Simulation summary

Task: estimate the r²SCAN result for Mg4NiZn3 (P4/mmm, tetragonal).
Answer: intraband plasma frequency 6.65 eV, root-mean-square Fermi velocity 9.11 ×10⁵ m/s, figure of merit ρ0λ 11.0 ×10⁻¹⁶ Ω m², lowest free-carrier plasma energy 5.84 eV, maximum plasma energy ħω_p 7.02 eV and product of resistivity and electron mean free path along the most favourable axis 10.2 ×10⁻¹⁶ Ω m²

Q: What does r²SCAN give for LiYbSb (Pnma, orthorhombic)?
A: The intraband plasma frequency is 0.89 eV, the root-mean-square Fermi velocity is 1.92 ×10⁵ m/s, the figure of merit ρ0λ is 145 ×10⁻¹⁶ Ω m², the lowest free-carrier plasma energy is 0.72 eV, the maximum plasma energy ħω_p is 1.04 eV and the product of resistivity and electron mean free path along the most favourable axis is 119 ×10⁻¹⁶ Ω m².

Q: What does r²SCAN give for Pt2Au3Zn4 (C2/m)?
A: The intraband plasma frequency is 6.89 eV, the root-mean-square Fermi velocity is 11.3 ×10⁵ m/s, the figure of merit ρ0λ is 12.1 ×10⁻¹⁶ Ω m², the lowest free-carrier plasma energy is 5.94 eV, the maximum plasma energy ħω_p is 7.74 eV and the product of resistivity and electron mean free path along the most favourable axis is 9.83 ×10⁻¹⁶ Ω m².

Task: estimate the r²SCAN result for Sc3Fe7Al2 (R-3m, rhombohedral).
Answer: intraband plasma frequency 3.46 eV, root-mean-square Fermi velocity 3.40 ×10⁵ m/s, figure of merit ρ0λ 16.4 ×10⁻¹⁶ Ω m², lowest free-carrier plasma energy 2.82 eV, maximum plasma energy ħω_p 4.48 eV and product of resistivity and electron mean free path along the most favourable axis 11.3 ×10⁻¹⁶ Ω m²